AuCuPdSc (F-43m); r2SCAN; average Bader volume of Sc: 9.9 Å³; average Bader volume of Pd: 19.3 Å³; average Bader volume of Cu: 13.0 Å³; average Bader volume of Au: 22.0 Å³
CuGeRhRu (F-43m); r2SCAN; average Bader volume of Ru: 15.1 Å³; average Bader volume of Rh: 15.1 Å³; average Bader volume of Cu: 10.0 Å³; average Bader volume of Ge: 12.0 Å³
Cl6Fr2Mo (Fm-3m); r2SCAN+U+rVV10; average Bader volume of Fr: 39.3 Å³; average Bader volume of Mo: 12.3 Å³; average Bader volume of Cl: 30.7 Å³
Y8CSe3S3 (R-3m); r2SCAN; average Bader volume of Y: 18.3 Å³; average Bader volume of C: 21.8 Å³; average Bader volume of Se: 32.1 Å³; average Bader volume of S: 28.1 Å³